Simulation summary

| Formula | Functional | Remark | Result |
|---|---|---|---|
| non-crystalline Co₄₈Fe₃₀P₂₂ | r²SCAN | a learned potential made the glass | harmonic lattice specific heat CV at 100 K 0.239 kJ/(kg K); harmonic lattice specific heat CV at 150 K 0.333 kJ/(kg K); harmonic lattice specific heat CV at 200 K 0.385 kJ/(kg K); harmonic lattice specific heat CV at 250 K 0.414 kJ/(kg K); harmonic lattice specific heat CV at 300 K 0.433 kJ/(kg K); harmonic lattice specific heat CV at 400 K 0.453 kJ/(kg K) |
| non-crystalline Fe₇₀B₁₅Cr₁₅ | r²SCAN | a learned potential made the glass | harmonic lattice specific heat CV at 100 K 0.240 kJ/(kg K); harmonic lattice specific heat CV at 150 K 0.339 kJ/(kg K); harmonic lattice specific heat CV at 200 K 0.395 kJ/(kg K); harmonic lattice specific heat CV at 250 K 0.429 kJ/(kg K); harmonic lattice specific heat CV at 300 K 0.450 kJ/(kg K); harmonic lattice specific heat CV at 400 K 0.475 kJ/(kg K) |
| non-crystalline Fe₇₉B₁₆C₅ | r²SCAN | a learned potential made the glass | harmonic lattice specific heat CV at 100 K 0.232 kJ/(kg K); harmonic lattice specific heat CV at 150 K 0.333 kJ/(kg K); harmonic lattice specific heat CV at 200 K 0.395 kJ/(kg K); harmonic lattice specific heat CV at 250 K 0.434 kJ/(kg K); harmonic lattice specific heat CV at 300 K 0.459 kJ/(kg K); harmonic lattice specific heat CV at 400 K 0.489 kJ/(kg K) |
| amorphous Ta58Ga42 oxide | r2SCAN+rVV10 | a learned potential made the glass | harmonic lattice specific heat CV at 100 K 0.147 kJ/(kg K); harmonic lattice specific heat CV at 150 K 0.215 kJ/(kg K); harmonic lattice specific heat CV at 200 K 0.268 kJ/(kg K); harmonic lattice specific heat CV at 250 K 0.308 kJ/(kg K); harmonic lattice specific heat CV at 300 K 0.338 kJ/(kg K); harmonic lattice specific heat CV at 400 K 0.379 kJ/(kg K) |
| non-crystalline Fe₈₄.₇B₇.₈P₃.₈Si₂.₈Cu₀.₇C₀.₂ | r²SCAN | a learned potential made the glass | harmonic lattice specific heat CV at 500 K 0.473 kJ/(kg K); harmonic lattice specific heat CV at 600 K 0.479 kJ/(kg K) |
| non-crystalline Fe₆₃B₂₄Nb₁₃ | r²SCAN | a learned potential made the glass | harmonic lattice specific heat CV at 500 K 0.466 kJ/(kg K); harmonic lattice specific heat CV at 600 K 0.475 kJ/(kg K) |
| non-crystalline Fe₃₇Ni₃₆B₁₂Si₁₀Cr₅ | r²SCAN | a learned potential made the glass; some cells are partly ordered | harmonic lattice specific heat CV at 500 K 0.489 kJ/(kg K); harmonic lattice specific heat CV at 600 K 0.496 kJ/(kg K) |
| non-crystalline Co₇₅Ga₁₂Zr₇B₆ | r²SCAN | a learned potential made the glass | harmonic lattice specific heat CV at 100 K 0.231 kJ/(kg K); harmonic lattice specific heat CV at 150 K 0.306 kJ/(kg K); harmonic lattice specific heat CV at 200 K 0.345 kJ/(kg K); harmonic lattice specific heat CV at 250 K 0.367 kJ/(kg K); harmonic lattice specific heat CV at 300 K 0.381 kJ/(kg K); harmonic lattice specific heat CV at 400 K 0.396 kJ/(kg K) |
| Ta₂O₅-Al₂O₃ glass (molar ratio 73:27) | r2SCAN+rVV10 | a learned potential made the glass | harmonic lattice specific heat CV at 100 K 0.136 kJ/(kg K); harmonic lattice specific heat CV at 150 K 0.203 kJ/(kg K); harmonic lattice specific heat CV at 200 K 0.256 kJ/(kg K); harmonic lattice specific heat CV at 250 K 0.297 kJ/(kg K); harmonic lattice specific heat CV at 300 K 0.329 kJ/(kg K); harmonic lattice specific heat CV at 400 K 0.372 kJ/(kg K) |
| B₀.₄₆N₀.₄₆H₀.₀₈ glass (2.975 g/cm3) | r2SCAN+rVV10 | a learned potential made the glass; the glass is under strong stress | harmonic lattice specific heat CV at 100 K 0.0927 kJ/(kg K); harmonic lattice specific heat CV at 150 K 0.240 kJ/(kg K); harmonic lattice specific heat CV at 200 K 0.422 kJ/(kg K); harmonic lattice specific heat CV at 250 K 0.614 kJ/(kg K); harmonic lattice specific heat CV at 300 K 0.799 kJ/(kg K); harmonic lattice specific heat CV at 400 K 1.11 kJ/(kg K) |
| SiO₂-P₂O₅-B₂O₃ glass (molar ratio 84.4:9.2:6.4) | r2SCAN+rVV10 | a learned potential made the glass | harmonic lattice specific heat CV at 100 K 0.271 kJ/(kg K); harmonic lattice specific heat CV at 150 K 0.418 kJ/(kg K); harmonic lattice specific heat CV at 200 K 0.544 kJ/(kg K); harmonic lattice specific heat CV at 250 K 0.651 kJ/(kg K); harmonic lattice specific heat CV at 300 K 0.742 kJ/(kg K); harmonic lattice specific heat CV at 400 K 0.884 kJ/(kg K) |
| non-crystalline B₃₀Co₇₀ | r²SCAN | a learned potential made the glass | harmonic lattice specific heat CV at 100 K 0.217 kJ/(kg K); harmonic lattice specific heat CV at 150 K 0.320 kJ/(kg K); harmonic lattice specific heat CV at 200 K 0.388 kJ/(kg K); harmonic lattice specific heat CV at 250 K 0.433 kJ/(kg K); harmonic lattice specific heat CV at 300 K 0.464 kJ/(kg K); harmonic lattice specific heat CV at 400 K 0.500 kJ/(kg K) |
| Ta₂O₅-Nb₂O₅-La₂O₃ glass (molar ratio 60:23:17) | r2SCAN+rVV10 | a learned potential made the glass | harmonic lattice specific heat CV at 500 K 0.386 kJ/(kg K); harmonic lattice specific heat CV at 600 K 0.399 kJ/(kg K) |
| Hf₀.₆₇Y₀.₁₉Zr₀.₁₄O₀.₈₂N₀.₇₂ glass | r2SCAN+rVV10 | a learned potential made the glass | harmonic lattice specific heat CV at 100 K 0.122 kJ/(kg K); harmonic lattice specific heat CV at 150 K 0.179 kJ/(kg K); harmonic lattice specific heat CV at 200 K 0.224 kJ/(kg K); harmonic lattice specific heat CV at 250 K 0.257 kJ/(kg K); harmonic lattice specific heat CV at 300 K 0.282 kJ/(kg K); harmonic lattice specific heat CV at 400 K 0.312 kJ/(kg K) |
| Si₀.₃₆N₀.₂₉H₀.₃₅ glass (2.274 g/cm3) | r2SCAN+rVV10 | a learned potential made the glass | harmonic lattice specific heat CV at 100 K 0.234 kJ/(kg K); harmonic lattice specific heat CV at 150 K 0.399 kJ/(kg K); harmonic lattice specific heat CV at 200 K 0.557 kJ/(kg K); harmonic lattice specific heat CV at 250 K 0.703 kJ/(kg K); harmonic lattice specific heat CV at 300 K 0.832 kJ/(kg K); harmonic lattice specific heat CV at 400 K 1.03 kJ/(kg K) |
| Hf₀.₆₈Al₀.₂Zr₀.₁₂O₁.₂N₀.₄₇ glass | r2SCAN+rVV10 | a learned potential made the glass | harmonic lattice specific heat CV at 500 K 0.359 kJ/(kg K); harmonic lattice specific heat CV at 600 K 0.372 kJ/(kg K) |